tetragonal Tl₂Ba₂CuO₆ by DFT (PBE) -> cell volume (22 atoms) 363.2 Å³
orthorhombic Y₃Au₄Zn₂ (Amm2) by r2SCAN meta-GGA -> conventional cell volume 374.6 Å³, number of formula units Z 2